{"formula": "thallium barium lead oxide TlBa2PbO6", "sg": "Pmna", "xc": "r²SCAN+rVV10", "degree of current spin polarization (negative when minority-spin dominated) [%]": 0.00, "root-mean-square band velocity at E_F [10⁵ m/s]": 3.40, "lowest intraband plasma frequency over all polarization directions [eV]": 2.26, "ρ_0λ [10⁻¹⁶ Ω m²]": 32.6, "resistivity–mean free path product along the most favorable axis [10⁻¹⁶ Ω m²]": 29.5, "ρ_0λ along the worst transport axis [10⁻¹⁶ Ω m²]": 35.8}
{"formula": "Zr2ZnAs", "sg": "P21/m", "xc": "r2SCAN meta-GGA", "Zn–As nearest-neighbor distance [angstrom]": 2.55, "Zr–Zn nearest-neighbor distance [angstrom]": 2.73, "Zr–As nearest-neighbor distance [angstrom]": 2.76}
{"formula": "calcium yttrium cobalt phosphide Ca3YCo8P8", "sg": "P4/mmm", "xc": "r²SCAN + SOC", "spin contribution to the magnetization [T]": 0.24}
{"formula": "full-Heusler Fe2GeTi", "sg": "Fm-3m", "xc": "HSE06 hybrid DFT", "calculated E_g^dir [eV]": 1.795}
{"formula": "BaP4Te2", "sg": "Pnma", "xc": "HSE06 hybrid DFT", "calculated bandgap energy [eV]": 1.7}
{"formula": "strontium lanthanum aluminum antimonide Sr2LaAl2Sb4", "sg": "C2/m", "xc": "r²SCAN+rVV10", "zz component of the Sr electric-field-gradient tensor in its principal axis system [×10²¹ V/m²]": 1.07, "electric field gradient asymmetry η at the strontium nucleus": 0.23, "Sr quadrupolar coupling constant C_Q (absolute value) [MHz]": 7.92, "max. NQR freq. (Sr) [MHz]": 1.31, "zz component of the La electric-field-gradient tensor in its principal axis system [×10²¹ V/m²]": 6.68, "electric field gradient asymmetry η at the lanthanum nucleus": 0.21}
{"formula": "CaGeN(110) slab", "sg": "C2/m", "xc": "r2SCAN meta-GGA", "surface energy γ [J m-2]": 0.5}
{"formula": "lutetium bismuth oxide LuBiO4", "sg": "P21/c", "xc": "r2SCAN meta-GGA", "ν of the strongest IR band [1/cm]": 416, "absolute infrared intensity of the most intense band [km/mol]": 697, "total integrated IR intensity [km/mol]": 4599, "highest polar LO phonon frequency [1/cm]": 679}
{"formula": "Y4AsSbBi2", "sg": "P2/m", "xc": "DFT-LDA", "D(E) averaged from about 0.2 eV below to about 0.2 eV above E_F [states/eV per atom]": 0.151}
{"formula": "InMg2N4P", "sg": "Pmn21", "case": "N_In", "xc": "r²SCAN with HSE06 band edges", "zero-phonon line (ZPL) for hole capture at q = -1 [eV]": 2.18, "relaxation energy E_rel (hole capture, initial charge -1) [eV]": 1.15, "mean phonon energy ħω for hole capture at q = -1 [meV]": 62, "lower-bound estimate of the Huang–Rhys parameter S for hole trapping in charge state -1": 18.6, "crossing-point barrier for nonradiative multiphonon hole capture by the center in charge state -1 [eV]": 0.23, "peak emission energy E_em for hole capture at charge -1 (if radiative) [eV]": 1.03}
{"formula": "AsCl6CsPb", "sg": "P312", "xc": "r²SCAN+rVV10", "calculated smallest direct band-gap energy E_g,dir [eV]": 3.48, "calculated E_g^SOC [eV]": 3.25}
{"formula": "BeZnGe2Sb4", "sg": "I-4", "xc": "SevenNet-l3i5 (machine-learned potential)", "frequency of the lowest Γ-point optical mode (negative values denote imaginary frequencies) [1/cm]": 41.70}
{"formula": "C12H14N2", "sg": "P21", "xc": "r²SCAN+rVV10", "C44 [GPa]": 10.2, "C55 [GPa]": 3.8, "C66 [GPa]": 7.8, "C15 [GPa]": 1.7, "C25 [GPa]": -0.9, "C35 [GPa]": -2.2}
{"formula": "C6H4N2S3", "sg": "Cc", "xc": "HSE06 hybrid DFT", "calculated smallest direct band-gap energy E_g,dir [eV]": 3.93, "calculated E_g^SOC [eV]": 3.91}
{"formula": "titanium chromium carbide TiCrC2", "sg": "P63/mmc", "case": "(10-10) surface, no spin", "xc": "DFT (PBEsol)", "surface energy γ [J m-2]": 2.8}
{"formula": "lithium iron nitride Li3FeN2", "sg": "Ibam", "xc": "r2SCAN meta-GGA", "average on-site IFC (Li) [N/m]": 81, "average on-site IFC (Fe) [N/m]": 293, "average on-site IFC (N) [N/m]": 187}
{"formula": "MgO3Si ilmenite", "case": "Pt_Mg, 1 in 8", "xc": "r²SCAN+rVV10", "substitution energy [eV]": 8.3}
{"formula": "C2CoNaO6", "sg": "R-3", "xc": "r²SCAN+U", "O quadrupolar coupling constant C_Q (absolute value) [MHz]": 7.83, "max. NQR freq. (O) [MHz]": 2.11}
{"formula": "CePtIn3 intermetallic", "sg": "I4mm", "xc": "DFT-LDA", "total magnetic moment per atom [μB/atom]": 0.1}
{"formula": "N3O6TlZn", "sg": "R3", "xc": "DFT (PBEsol)", "electron effective mass [m_0]": 3.27}
{"formula": "zirconium ruthenium selenide ZrRuSe", "sg": "F-43m", "xc": "r²SCAN+rVV10", "enthalpy of formation [eV/atom]": -0.8}
{"formula": "CuZn", "sg": "C2/m", "xc": "r2SCAN meta-GGA", "Zn quadrupolar coupling constant C_Q (absolute value) [MHz]": 3.64, "max. NQR freq. (Zn) [MHz]": 1.03}
{"formula": "film of cubic Y3Al5O12(110) on cubic InAs(110)", "xc": "r²SCAN+rVV10", "closest atomic contact across the interface [angstrom]": 2.13}
{"formula": "AsO5W", "sg": "C2/c", "xc": "r²SCAN+U", "B/G ratio": 1.47, "longitudinal sound velocity [km/s]": 4.94, "shear-wave speed c_s [km/s]": 2.95, "average speed of sound [km/s]": 3.27, "Debye temperature θ_D [K]": 413, "minimum lattice thermal conductivity κ_min [W m-1 K-1]": 1.1}